At the r2SCAN meta-GGA level, TeSe2 (space group C2) shows a NLO coefficient d_powder of 244 pm/V, a max. d_SHG (all polarizations parallel) of 384 pm/V and a Miller's rule coefficient Δ of 0.074 pm/V. According to r2SCAN meta-GGA, CaHPO4·2H2O (space group Cc) has a NLO coefficient d_powder of 0.41 pm/V, a max. d_SHG (all polarizations parallel) of 0.65 pm/V and a Miller's rule coefficient Δ of 0.128 pm/V.